Computed values

TiVN (P3m1); HSE06; Debye temperature (elastic): 686.8 K
Al6RuRh5 (Cmmm, #65); PBEsol; Debye temperature (elastic): 544.8 K